First-principles data

Compound, Symmetry, Functional, Remark, Result
orthorhombic CrErO3, -, r2SCAN+U, -, second-order elastic constant C11 375 GPa; second-order elastic constant C12 141 GPa; second-order elastic constant C13 173 GPa; second-order elastic constant C22 351 GPa; second-order elastic constant C23 125 GPa; second-order elastic constant C33 331 GPa
tetragonal Sr-Y-Sn compound SrY2Sn2, "P4/mbm, #127", r2SCAN, -, mass density 5.44 g cm⁻³
GeSiS2Se2, C2, PET-OMAD-S (machine-learned potential), -, atomic volume 24 Å^3/atom
monoclinic Cu2PdSeTe2, "C2/m, #12", r2SCAN, -, product of resistivity and electron mean free path along the least favourable axis 193 ×10⁻¹⁶ Ω m²
Fe3Si2O8, P21/c, PBEsol+DMFT at 600 K, -, relative spectral weight of the magnetic ions at the poorer edge of that gap 26 %
orthorhombic Sr-Pd-Cu compound Sr2Pd2Cu, "Immm, #71", r2SCAN, -, Pd quadrupolar coupling constant C_Q (absolute value) 198 MHz; highest nuclear quadrupole resonance frequency of palladium 53.4 MHz; electric field gradient (EFG) V_zz at copper nuclei 4.92 ×10²¹ V/m²; asymmetry parameter η of the Cu EFG tensor 0.96; Cu quadrupolar coupling constant C_Q (absolute value) 26.2 MHz; highest nuclear quadrupole resonance frequency of copper 15.0 MHz
NaRhS2, R-3m, PBEsol, -, directionally averaged hole effective mass (harmonic mean) 1.343 m_e; G_VRH 36.21 GPa; aggregate Young's modulus Y (VRH) 93.10 GPa; elastic stiffness c11 164.6 GPa; elastic stiffness c12 56.08 GPa
tetragonal Hf-Zr-Pt-In compound HfZrPt12In2, "I4/mmm, #139", MACE-MPA-0 (machine-learned potential), without LO-TO splitting, top zone-centre optical mode 203 1/cm